First-principles data

KCo2Te2 (Cmmm); r2SCAN+rVV10; unit cell volume 491.6 Å³; number of formula units Z 4
WMo2TaN2 (P4mm, #99); r2SCAN; cell volume V (Z = 1) 72.78 Å³
Pb3Nb2TiMg6 (C2/m, #12); SevenNet-0 (machine-learned potential); cell volume (Z = 2) 512.0 Å³
Pb3SnSe2Te2 (Imm2, #44); r2SCAN; conventional cell volume (Z = 2) 509.6 Å³; volume per atom 31.85 Å³
Sc6Sn2O (P-3m1); PBEsol; unit-cell volume (9 atoms) 172.8 Å³
V4RbO10 (P21/m, #11); r2SCAN; volume of the unit cell 502.2 Å³; number of atoms in the cell 30
Na4TeO5 (I4, #79); r2SCAN; conventional cell volume 252.8 Å³; number of formula units Z 2
W7Ag26O34 (P2, #3); HSE06; conventional cell volume 1061 Å³; number of atoms in the cell 67; volume per atom 15.83 Å³
TiSiO4 (I-4, #82); PBE; unit cell volume 251.7 Å³; number of atoms in the cell 12
Ga5PSb4 (I-4, #82); PBEsol; volume of the unit cell (20 atoms) 531.1 Å³
NiGe (Pmmn, #59); LDA; unit cell volume (4 atoms) 49.36 Å³; volume per atom 12.34 Å³
cubic SrSnO3 (Pm-3m); PBEsol (remark: doubtful); unit cell volume (5 atoms) 67.21 Å³
Si5O(AsO4)6 (R-3); r2SCAN+rVV10; unit cell volume (hexagonal axes, Z = 3) 1400 Å³; volume per atom 12.96 Å³
Zn3P2S8 (P-4n2, #118); r2SCAN+rVV10; unit cell volume (Z = 2) 545.5 Å³
In2Ge2Te7 (Fd-3m, #227); PBEsol; unit cell volume (Z = 8) 2726 Å³; volume per atom 30.97 Å³
ZrRhTe4 (P2/m, #10); r2SCAN+rVV10; unit cell volume (6 atoms) 168.0 Å³; volume per atom 28.00 Å³
YCu (Pm-3m); r2SCAN; volume of the conventional unit cell 41.73 Å³; number of formula units Z 1
HfSiSe (P4/nmm, #129); PET-MAD-S 1.6+D3(BJ) (machine-learned potential); unit-cell volume 108.0 Å³; number of formula units Z 2; volume per atom 18.01 Å³
Al2Ga4P3As3 (P3m1, #156); GFN1-xTB (tight binding); volume of the conventional unit cell 271.8 Å³; number of atoms in the cell 12; volume per atom 22.65 Å³
GaNi9B8 (Cmcm, #63); r2SCAN; unit cell volume (Z = 4) 609.8 Å³
Al5Ir4Mo (P4/mmm, #123); r2SCAN; cell volume V 137.2 Å³; number of atoms in the cell 10
Ca8As4BrClI2 (P2/m, #10); PBEsol (remark: doubtful: it relaxed to a cell whose proportions differ from the given one's by over 8%); cell volume V 450.7 Å³; number of atoms in the cell 16
Mg3CdCu8 (P-4m2); PBEsol; unit cell volume 167.5 Å³; number of atoms in the cell 12
InCu3Sr2O7 (Pmmm, #47); PBEsol; cell volume V (Z = 1) 158.9 Å³; volume per atom 12.22 Å³